tetragonal Ca2YAg3 (P4/mmm)
functional: r2SCAN meta-GGA
TCR at room temperature: 0.35 % per K
ρ(77 K): 3.7 μΩ-cm
8 nm wire resistivity at room temperature along the best of three axes: 23 μΩ-cm
current-weighted carrier mean free path ℓ (300 K): 7.2 nm
Drude momentum relaxation time at room temperature: 11 fs
electronic heat conductivity λe at room temperature by the Wiedemann–Franz–Lorenz law: 41 W/mK

Pt3Si (C2/m)
functional: r2SCAN meta-GGA
TCR at room temperature: 0.35 % per K
ρ(77 K): 5.5 μΩ-cm
8 nm wire resistivity at room temperature along the best of three axes: 68 μΩ-cm
current-weighted carrier mean free path ℓ (300 K): 16 nm
Drude momentum relaxation time at room temperature: 33 fs
electronic heat conductivity λe at room temperature by the Wiedemann–Franz–Lorenz law: 26 W/mK

tetragonal YZn12 (I4/mmm)
functional: r2SCAN meta-GGA
TCR at room temperature: 0.35 % per K
ρ(77 K): 1.9 μΩ-cm
8 nm wire resistivity at room temperature along the best of three axes: 15 μΩ-cm
current-weighted carrier mean free path ℓ (300 K): 17 nm
Drude momentum relaxation time at room temperature: 14 fs
electronic heat conductivity λe at room temperature by the Wiedemann–Franz–Lorenz law: 73 W/mK

B2 ScAg (Pm-3m)
functional: r2SCAN meta-GGA
TCR at room temperature: 0.35 % per K
ρ(77 K): 4.2 μΩ-cm
8 nm wire resistivity at room temperature along the best of three axes: 27 μΩ-cm
current-weighted carrier mean free path ℓ (300 K): 5.1 nm
Drude momentum relaxation time at room temperature: 8.4 fs
electronic heat conductivity λe at room temperature by the Wiedemann–Franz–Lorenz law: 36 W/mK